{"compound": "Ta2Al3", "space_group": "No. 139", "method": "r2SCAN", "cell volume V [Å³]": 164.7, "number of atoms in the cell": 10}
{"compound": "Cd4TeSe3", "space_group": "No. 8", "method": "r2SCAN+rVV10", "unit cell volume [Å³]": 477.4, "number of formula units Z": 2, "volume per atom [Å³]": 29.84}